Calculated properties

compound, space group, theory, result, expt.
Pd3Pt12Cu, P4/mmm, DFT-r2SCAN, first-neighbor distance r(Pt–Cu) 2.72 angstrom; Pt–Pt nearest-neighbor distance 2.72 angstrom; first-neighbor distance r(Pd–Pt) 2.76 angstrom, -
chromium sesquioxide, P321, r²SCAN+U, D_calc 5.20 g/cm3; E_hull (compound itself excluded from the hull) 36 meV per atom, Cr2O3 (R-3c): density = 5.21 g/cm³ (specific gravity)
Sr2AlVO6, Fm-3m, PET-MAD-S 1.6 (machine-learned potential), polycrystalline shear modulus in the Voigt-Reuss-Hill approximation 126.7 GPa; aggregate Young's modulus Y (VRH) 309.2 GPa; Hill-averaged Poisson ratio 0.220; polycrystalline longitudinal sound velocity 8.159 km s⁻¹; v_t (polycrystal) 4.887 km s⁻¹; Debye characteristic temperature from elastic data 725.3 K, -
HfIr3Ga2, P4/mmm, DFT-r2SCAN, ρλ product along the least favorable axis 15.8 ×10⁻¹⁶ Ω m², -